First-principles data

## barium zinc pyrophosphate (P-1), Zn-site vacancy
r²SCAN with HSE06 band edges results
ZPL of the conduction-band-to-defect transition (initial charge state -1): 3.88 eV
reorganization energy for electron capture by the q = -1 defect: 1.46 eV
average phonon energy ⟨ħω⟩ for electron trapping at a defect of charge -1: 75 meV
S (Huang–Rhys, lower bound) for e⁻ capture at q = -1: 19.5
classical barrier height Eb for radiationless electron capture at defect charge -1: 1.00 eV
emission peak energy for radiative electron capture in charge state -1: 2.42 eV